Compound, Symmetry, Theory, Result
hexagonal Na2S (sodium sulfide), P63/mmc, r2SCAN meta-GGA, total magnetic moment 0.00 μB/formula unit
monoclinic Bi2 O1 Se2, P21/c, r2SCAN+rVV10, net magnetic moment 0.00 μB/formula unit
rhombohedral Na3PO4 (trisodium phosphate), R3c, r2SCAN meta-GGA, total magnetic moment 0.00 μB/formula unit
triclinic Ga2 Mg4 Ni3 O10, P-1, HSE06 hybrid DFT, magnetic moment per formula unit 0.00 μB